DFT results

HfNb5CN5 [P3m1]
functional: MACE-MPA-0 (machine-learned potential)
unit cell volume: 134.5 Å³
number of formula units Z: 1

CTe2 (carbon ditelluride) [Cmce]
functional: rVV10
unit cell volume (Z = 4): 394.8 Å³

TiNbSi4 [F222]
functional: PBEsol
unit cell volume: 338.3 Å³
number of atoms in the cell: 24
volume per atom: 14.09 Å³

CuTi4N3 [P63/mmc]
functional: r2SCAN
conventional cell volume (Z = 2): 175.2 Å³